Computed values

HSE run on CdGe2ZnO4 [Pm, No. 6] finished: mean interatomic distance between germanium and its 3 nearest neighbouring atoms = 1.883 Å